Cu3SbS2 [C2/m] by DFT (r2SCAN) → interband ε2 at 3 eV 6.4, interband ε2 at 5 eV 6.9
RuNaK2O5 [P31] by DFT (r2SCAN) → modulus of rigidity 22 GPa, elastic modulus (E) 56 GPa
C16H18CuN4O12 [P-1] by r2SCAN+rVV10 shifted to the HSE06 gap → direct absorption edge (α = 1 μm⁻¹) 4.40 eV, calculated excess of the optical onset over the energy gap 1.08 eV, direct absorption edge (α = 10 μm⁻¹) 5.24 eV, linear absorption coefficient (direct transitions, 589 nm) 0.00 per μm, ideal PCE at 0.5 μm absorber thickness (direct transitions only) 0.8 %
cuspidine-type Ga2Pr4O9, H interstitial defect by r2SCAN with HSE06 band edges (remark: 4f levels left out) → (+1/-1) CTL above the VBM 3.61 eV, (+1/-1) CTL below the CBM 1.54 eV
UHg2RbI6 [R-3] by r2SCAN+U → mean Bader charge on rubidium atoms 0.85 e, mean Bader charge on mercury atoms 0.00 e, mean Bader charge on uranium atoms 2.01 e, mean Bader charge on iodine atoms -0.48 e
Sc7SiS5 [Cmcm], neutral vacant S site, Wyckoff 4a, (x, y, z) = (0, 0, 0), S-rich chemical potentials by DFT (r2SCAN) → defect formation enthalpy ΔHf 4.29 eV
MgBeSn2As4 [I-4], Mg on Be's site, in the growth that favours it most by r2SCAN+rVV10 with HSE06 band edges → formation energy for EF in the middle of the band gap 0.08 eV
BiPd15Fe4 [P4/mmm] by DFT (r2SCAN) → 6p orbital population per Bi atom (occupied states) 3.0, normalized first moment of the occupied Bi 6p projected density of states about EF -4.66 eV
PdRuYLa [F-43m], (110)-oriented surface, t_film = 4.9 Å by r2SCAN+SOC → surface energy γ 0.91 J/m^2
Sn6InRu4 [I-42m] by DFT (r2SCAN) → plasma frequency ωp 1.75 eV, √⟨v_F²⟩ 1.99 ×10⁵ m/s, λ × ρ0 36.1 ×10⁻¹⁶ Ω m², lowest plasma frequency ωp 1.18 eV, largest principal plasma frequency 1.98 eV, ρλ product along the best axis 29.0 ×10⁻¹⁶ Ω m²
ZnMg2F6 [Pnnm], evaluated at temperature T = 300 K by DFT (r2SCAN) → intragrain lattice thermal conductivity along a for a grain size of 100 nm 3.3 W/m·K, lattice contribution to the thermal conductivity along b within one grain of size 100 nm 6.2 W/m·K, intragrain lattice thermal conductivity along c for a grain size of 100 nm 5.3 W/m·K
C26H28N4O10 [P-1] by r2SCAN+rVV10 → calculated lowest direct bandgap 1.98 eV